r2SCAN meta-GGA run on Ba2H3NO6 in P-62m finished: unit-cell volume = 158.9 Å³, number of formula units Z = 1